Computed values

Within r²SCAN, tetragonal Ga5 La1 Pt1 in #123 is found to have an average volume per atom of 20 Å^3/atom.

CdZr2N in R3m was studied in vdW-DF2, where its average volume per atom equals 19 Å^3/atom.

Within r2SCAN+rVV10 with HSE06 band edges, I-43d Y2C3(100) on P42/nmc HfO2(001) (remark: this method failed a lab check: a barrier's change between two metals on one substrate) is found to have a barrier height ΦBn of 0.85 eV and a barrier height ΦBp of 5.46 eV.

orthorhombic Cu2 S1 Se2 Si1 in #36 was studied in r2SCAN with spin–orbit coupling (remark: The undoped crystal's own electrons and holes change the coefficient by 10 μV/K or more up to 10¹⁸ per cm³ at 900 K, and the second set's often at heavier doping and lower temperature too. Those values hang on the gap, and on giving electrons and holes the same relaxation time. r2SCAN usually makes a gap too narrow. HSE06 gives these bands a gap of 1.87 eV), where its Sa (undoped, 600 K) equals 13 μV/K, its Sa (undoped, 900 K) equals 29 μV/K, its b-axis Seebeck coefficient αb (undoped, T = 600 K) equals -283 μV/K, its b-axis Seebeck coefficient αb (undoped, T = 900 K) equals -152 μV/K, its undoped thermopower at 600 K with ∇T along c equals -579 μV/K and its undoped thermopower at 900 K with ∇T along c equals -337 μV/K.

Within r2SCAN+rVV10, monoclinic ordered SnSe1.5S0.5 in #6 (temp. 300 K) is found to have a phonon thermal conductivity of 6.7 W m-1 K-1, a lattice thermal conductivity κl in the absence of isotopic disorder of 6.8 W m-1 K-1, a κL at 100 nm grain size of 4.2 W m-1 K-1, a phonon thermal diffusivity Dph of 4.4 mm²/s, a volumetric heat capacity at constant volume of 1.54 MJ/(m³ K) and an anharmonic phonon linewidth as a percentage of phonon frequency (weighted by heat capacity) of 1.8.

Within r²SCAN, tetragonal O25 P1 Ta9 in #82 (remark: without LO-TO splitting) is found to have a highest optical phonon frequency at Γ of 1094 cm^-1.

γ-In2Se3 in P61 (at 300 K) was studied in r2SCAN+rVV10, where its percentage ratio of third-order to harmonic forces under classical thermal sampling equals 20, its percent 4-phonon contribution to τ⁻¹ of heat-carrying phonons equals 8 and its percentage contribution of tunneling to thermal conductivity equals 12.

Within r²SCAN, Ta6W5Mo in Immm is found to have an average QTAIM charge of Ta of 0.67 e, an average QTAIM charge of W of -0.72 e and an average QTAIM charge of Mo of -0.42 e.

trigonal Au1 Co2 In1 Sn4 in #164 was studied in SOGGA, where its density of states within about 0.2 eV of the Fermi energy equals 0.590 states/eV per atom.

Within r2SCAN+rVV10 with HSE06 band edges, NbTe2 (10-1) (C2/m) on a Dy2O3 (110) (Ia-3) substrate (remark: this method failed a lab check: a barrier's change between two metals on one substrate; 4f levels left out) is found to have a barrier height ΦBn of 3.37 eV and a barrier height ΦBp of 2.12 eV.

Within r²SCAN, hexagonal Ga3 Sb3 Zr10 in #189 is found to have a σ_abs/V for a small spherical nanoparticle in water at λ = 400–700 nm of 16 μm²/μm³ and a σ_abs/V for a small spherical nanoparticle in water at λ = 700–1350 nm of 4.7 μm²/μm³.

SiC in I212121 was studied in r²SCAN, where its lowest q = 0 optical phonon frequency ν_opt (minus sign if imaginary) equals 252.0 cm^-1.

trigonal Ac1 Al1 Ga1 H1 in #156 was studied in r²SCAN, where its theoretical smallest direct band-gap energy Eg,dir equals 0.88 eV and its theoretical Eg^SOC equals 0.11 eV.

Within r²SCAN, monoclinic Al4 Sr5 in #12 is found to have a K0 of 26 GPa.

Within r²SCAN, Zr3Ni2RhGa3 in P-62m (remark: metallic, and in good metals electrons carry most of the heat) is found to have a Pugh's ductility index (B/G) of 2.31, a longitudinal sound velocity of 5.53 km/s, a vt of 2.90 km/s, a mean sound speed of 3.24 km/s, a Debye temp. of 383 K and a minimum lattice thermal conductivity of 0.99 W m-1 K-1.

Within HSE, tetragonal Ag1 As4 Ga1 Si2 in #82 is found to have a theoretical band gap of 0.9 eV.

Within MACE-MPA-0 (machine-learned potential), rhombohedral Al1 In1 Mg1 O6 Pb1 in #146 is found to have an average volume per atom of 12 Å^3/atom.

monoclinic Ga1 Se3 Si1 in #12 was studied in r2SCAN with spin–orbit coupling, where its spin-orbit-induced spin splitting in the valence band equals 0.00 meV, its coefficient α of the SOC-induced valence-band spin splitting equals 0.00 eV Å, its CB spin splitting equals 0.00 meV and its SOC-induced spin-splitting parameter α (conduction band) equals 0.00 eV Å.

La2NiPtZn4 in Amm2 was studied in r²SCAN, where its distance between the nearest nickel and zinc atoms equals 2.53 Å, its distance between the nearest platinum and zinc atoms equals 2.66 Å, its distance between the nearest lanthanum and nickel atoms equals 2.68 Å and its distance between the nearest lanthanum and platinum atoms equals 2.79 Å.

Within r²SCAN, monoclinic In1 Pd4 Ta1 in #12 is found to have a 11 component of the elastic stiffness tensor in Voigt notation of 288 GPa, a 12 component of the elastic stiffness tensor in Voigt notation of 135 GPa, a 13 component of the elastic stiffness tensor in Voigt notation of 133 GPa, a 22 component of the elastic stiffness tensor in Voigt notation of 159 GPa, a 23 component of the elastic stiffness tensor in Voigt notation of 173 GPa and a 33 component of the elastic stiffness tensor in Voigt notation of 243 GPa.

Within r2SCAN+rVV10, a (01-18) slab of rhombohedral tin diselenide in #166 (outermost layer Se (out of SnSe2), subsurface SnSe (out of SnSe2) and SnSe2) is found to have an outward relaxation of surface Se atoms relative to the slab center of -0.36 Å.

Within r²SCAN, Sb substituting for Mo in wolframite-type NiMoO4 in P2/c (1 in 4) (remark: not the ground state) is found to have a total spin moment ms of the cell of 7 μ_B and a max. atomic spin moment ms of 1.626 μ_B.

A sheet of monoclinic S1 Sb6 Se3 Te5 in #8 (2 layers thick) was studied in SevenNet-0+D3(BJ) (machine-learned potential), where its cleavage energy equals 0.4 J/m².

O vacancy in CuNb3O8 in P21/c (site 4e at 0.15 0.07 0.45, in the growth that favours it most) was studied in r2SCAN with HSE06 band edges (remark: further charges may be stable), where its defect formation energy E^f for a mid-gap Fermi level equals 3.55 eV.